Calculated properties

r2SCAN + spin-orbit coupling predicts that TaSbO4 (P-1) has a magnitude of the valence-band spin splitting of 0.00 meV, a VB spin-splitting coefficient α of 0.00 eV Å, a spin splitting of the conduction band of 0.00 meV and a linear spin-splitting coefficient of the conduction band of 0.00 eV Å.
r2SCAN + spin-orbit coupling predicts that clinobarylite (BaBe2Si2O7) has a magnitude of the valence-band spin splitting of 0.00 meV and a spin splitting of the conduction band of 0.00 meV.
r2SCAN + spin-orbit coupling predicts that NaPaBr6 (C2/m) has a magnitude of the valence-band spin splitting of 0.00 meV, a VB spin-splitting coefficient α of 0.00 eV Å, a spin splitting of the conduction band of 0.00 meV and a linear spin-splitting coefficient of the conduction band of 0.00 eV Å.
r2SCAN + spin-orbit coupling gives tetragonal Ru2Ge3 a magnitude of the valence-band spin splitting of 0.00 meV and a spin splitting of the conduction band of 0.00 meV.
r2SCAN + spin-orbit coupling gives SrY2O4 (Fd-3m) a magnitude of the valence-band spin splitting of 0.00 meV, a VB spin-splitting coefficient α of 0.00 eV Å, a spin splitting of the conduction band of 0.00 meV and a linear spin-splitting coefficient of the conduction band of 0.00 eV Å.
r2SCAN + spin-orbit coupling gives MgZn2O3 (Imm2) a magnitude of the valence-band spin splitting of 1 meV, a VB spin-splitting coefficient α of 0.07 eV Å and a spin splitting of the conduction band of 0.00 meV.
r2SCAN + spin-orbit coupling predicts that NaZnVO4 (I-4) has a magnitude of the valence-band spin splitting of 0.00 meV and a spin splitting of the conduction band of 0.00 meV.
r2SCAN + spin-orbit coupling predicts that Fr2LiGa3F12 (R-3m) has a magnitude of the valence-band spin splitting of 0.00 meV, a VB spin-splitting coefficient α of 0.00 eV Å, a spin splitting of the conduction band of 0.00 meV and a linear spin-splitting coefficient of the conduction band of 0.00 eV Å.
r2SCAN + spin-orbit coupling gives C14H12Cl2N2 (P21/c) a magnitude of the valence-band spin splitting of 0.00 meV, a VB spin-splitting coefficient α of 0.00 eV Å, a spin splitting of the conduction band of 0.00 meV and a linear spin-splitting coefficient of the conduction band of 0.00 eV Å.
r2SCAN + spin-orbit coupling gives C22H18Ag4N4O8 (P-1) a magnitude of the valence-band spin splitting of 0.00 meV, a VB spin-splitting coefficient α of 0.00 eV Å, a spin splitting of the conduction band of 0.00 meV and a linear spin-splitting coefficient of the conduction band of 0.00 eV Å.
r2SCAN + spin-orbit coupling predicts that TlTaS4 (C2/c) has a magnitude of the valence-band spin splitting of 0.00 meV, a VB spin-splitting coefficient α of 0.00 eV Å, a spin splitting of the conduction band of 0.00 meV and a linear spin-splitting coefficient of the conduction band of 0.00 eV Å.
r2SCAN + spin-orbit coupling predicts that C24H32N8O6S2 (P-1) has a magnitude of the valence-band spin splitting of 0.00 meV, a VB spin-splitting coefficient α of 0.00 eV Å, a spin splitting of the conduction band of 0.00 meV and a linear spin-splitting coefficient of the conduction band of 0.00 eV Å.
r2SCAN + spin-orbit coupling predicts that ordered Cs0.5Rb0.5Cl3 (P2/m) has a magnitude of the valence-band spin splitting of 0.00 meV, a VB spin-splitting coefficient α of 0.00 eV Å, a spin splitting of the conduction band of 0.00 meV and a linear spin-splitting coefficient of the conduction band of 0.00 eV Å.
r2SCAN + spin-orbit coupling gives CaSn2O2(PO4)2 (Fddd) a magnitude of the valence-band spin splitting of 0.00 meV, a VB spin-splitting coefficient α of 0.00 eV Å, a spin splitting of the conduction band of 0.00 meV and a linear spin-splitting coefficient of the conduction band of 0.00 eV Å.
r2SCAN + spin-orbit coupling gives YHO (yttrium hydride oxide) (R-3m) a magnitude of the valence-band spin splitting of 0.00 meV, a VB spin-splitting coefficient α of 0.00 eV Å, a spin splitting of the conduction band of 0.00 meV and a linear spin-splitting coefficient of the conduction band of 0.00 eV Å.
r2SCAN + spin-orbit coupling predicts that C12H8CdN8 (C2/c) has a magnitude of the valence-band spin splitting of 0.00 meV, a VB spin-splitting coefficient α of 0.00 eV Å, a spin splitting of the conduction band of 0.00 meV and a linear spin-splitting coefficient of the conduction band of 0.00 eV Å.
r2SCAN + spin-orbit coupling predicts that HfZrIr2Sb2 (Pm) has a magnitude of the valence-band spin splitting of 8 meV and a spin splitting of the conduction band of 0.00 meV.